Simulation summary

Calculations on KRhF7 (R3) with r²SCAN yield a volume of the conventional unit cell (hexagonal axes, Z = 3) of 408.8 Å³ and a volume per atom of 15.14 Å³.
With GGA-PBEsol, we obtain for cubic germanium monotelluride (Fm-3m) a cell volume (Z = 4) of 205.9 Å³ and a volume per atom of 25.73 Å³.
With vdW-DF-C09, we obtain for CuCo5S8 (F-43m) a unit cell volume of 807.0 Å³ and a number of atoms in the cell of 56.
Calculations on NaAcP2S6 (P-1) with r²SCAN yield a unit cell volume (Z = 2) of 506.8 Å³ and a volume per atom of 25.34 Å³.
With r²SCAN, we obtain for BaCa2Bi2 (P-3m1) a cell volume of 204.2 Å³ and a number of formula units Z of 1.
Calculations on SnVO2 (R-3m) with r²SCAN yield a unit cell volume (hexagonal axes, 12 atoms) of 162.4 Å³.
With PET-OMat-S (machine-learned potential), we obtain for NaTaO3 (R-3) a unit cell volume (hexagonal axes) of 401.6 Å³ and a number of atoms in the cell of 30.
With r²SCAN+U, we obtain for ZrV2O5 (Cmcm) a volume of the conventional unit cell of 395.8 Å³ and a number of atoms in the cell of 32.
Calculations on Ag3AuTe2 (I4132) with GGA-PBEsol yield a unit cell volume of 1072 Å³, a number of atoms in the cell of 48 and a volume per atom of 22.34 Å³.
Calculations on Sr2MnTiO6 (Fm-3m) with r²SCAN yield a volume of the conventional unit cell of 455.2 Å³, a number of atoms in the cell of 40 and a volume per atom of 11.38 Å³.
With PET-OMat-S (machine-learned potential), we obtain for Al4As2NSb (Pm) a unit-cell volume (8 atoms) of 166.2 Å³.
Calculations on SnP2O6 (tin(II) metaphosphate) (C2221) with r²SCAN yield a conventional cell volume of 1179 Å³, a number of formula units Z of 8 and a volume per atom of 16.37 Å³.